Calculated properties

Task: estimate the r2SCAN+U result for Sr3LaMn2Ti2O12 (P1).
Answer: average atomic basin volume of strontium from Bader analysis 15.2 Å3, average atomic basin volume of lanthanum from Bader analysis 17.2 Å3, average atomic basin volume of manganese from Bader analysis 7.0 Å3, average atomic basin volume of titanium from Bader analysis 6.6 Å3 and average atomic basin volume of oxygen from Bader analysis 12.1 Å3

Q: What does DFT (r2SCAN) give for Cs2Al2P2S (C2/m)?
A: The formation enthalpy is -0.97 eV atom⁻¹.

Q: What does PET-OMAD-S (machine-learned potential) give for Y2Cu2GeSn (P3m1)?
A: The lowest optical phonon frequency at Γ (imaginary shown as negative) is 104.5 cm⁻¹.

Q: What does r2SCAN with HSE06 band edges give for Sb replacing Ge (SbGe) in Be2GeSiP4 (I-4) (in the growth that favours it most)?
A: The defect formation energy with E_F halfway between the VBM and CBM is 1.14 eV.